[DFT (r2SCAN)] tetragonal Zr2TiRu3 [#123]: volume of the conventional unit cell (Z = 1) = 98.16 Å³
[MS1] tetragonal Cd3Hg2Te5 [#119]: volume of the conventional unit cell = 698.3 Å³, number of formula units Z = 2, volume per atom = 34.91 Å³
[hybrid DFT (HSE06)] tetragonal Rb2NiF5 [#123]: volume of the conventional unit cell = 149.3 Å³, number of atoms in the cell = 8
[PET-OMat-S (machine-learned potential)] hexagonal BaPdO3 [#186]: volume of the conventional unit cell = 157.7 Å³, number of formula units Z = 2
[DFT (r2SCAN)] TaNb2GaC2 [P63/mmc]: volume of the conventional unit cell = 159.2 Å³, number of formula units Z = 2, volume per atom = 13.27 Å³
[rev-vdW-DF2] trigonal HfSn4Se10 [#164]: volume of the conventional unit cell (15 atoms) = 391.2 Å³
[PET-OMat-S (machine-learned potential)] La2FeO2S2 [C2/m]: volume of the conventional unit cell (Z = 2) = 265.9 Å³
[r²SCAN+rVV10] monoclinic Cs3Pb2CeSe6 [#12]: volume of the conventional unit cell (Z = 2) = 817.4 Å³